DFT results

Be2Cd3Te5 (space group R3m, no. 160) | DFT (PBEsol) | volume 29.2 Å³/atom
Cu3Sb (space group Fm-3m) | r2SCAN meta-GGA | theoretical band gap with spin-orbit coupling 0.00 eV
MnTi6Te2 (space group P-62m, no. 189) | r2SCAN meta-GGA | absorption of a small sphere in water (400 to 700 nm) 13 μm²/μm³ | absorption of a small sphere in water (700 to 1350 nm) 4.0 μm²/μm³
AcLiPH (space group P4/nmm, no. 129) | r2SCAN meta-GGA | energy of formation -1.11 eV/atom
GaIr3 (space group I4/mmm, no. 139) | r2SCAN meta-GGA | volume 14.2 Å³/atom
AlIn5 (space group Cmmm, no. 65) | PET-OMat-S (machine-learned potential) (remark: doubtful: it relaxed to a cell whose proportions differ from the given one's by over 8%) | lowest optical phonon at the zone centre (negative if imaginary) 26.40 cm⁻¹
HfTe4 (space group P4/mcc, no. 124) | PBEsol + SOC | phonon-limited resistivity at 300 K 65.0 μΩ cm
Sc6PdZn3 (space group P21/m) | r2SCAN meta-GGA | states at the Fermi level per eV per atom of its element (Sc 3d) 0.95 | states at the Fermi level per eV per atom of its element (Pd 4d) 0.23 | states at the Fermi level per eV per atom of its element (Zn 3d) 0.020
InPdTi2 (space group P4/mmm, no. 123) | r2SCAN meta-GGA | states at the Fermi level 0.66 per eV per atom
Au2AgIrBa8 (space group P2/m, no. 10) | r2SCAN meta-GGA | plasma frequency 1.92 eV | rms Fermi velocity 3.36 ×10⁵ m/s | resistivity times mean free path 46.7 ×10⁻¹⁶ Ω m² | lowest plasma frequency 1.86 eV | highest plasma frequency 2.03 eV | resistivity times mean free path along best axis 41.5 ×10⁻¹⁶ Ω m²
In2Au4Pd (space group Cmmm, no. 65), (221) surface, terminated by In2Au4Pd over In2Au4Pd | r2SCAN meta-GGA | outer atoms move out from slab middle (In) 0.14 Å | outer atoms move out from slab middle (Au) 0.04 Å | outer atoms move out from slab middle (Pd) -0.17 Å
V2O5(001) (P21/m) with a Hf(0001) (P63/mmc) overlayer | r2SCAN+rVV10 with HSE06 band edges (remark: this method failed a lab check: a barrier's change between two metals on one substrate) | electron barrier 0.22 eV | hole barrier 2.61 eV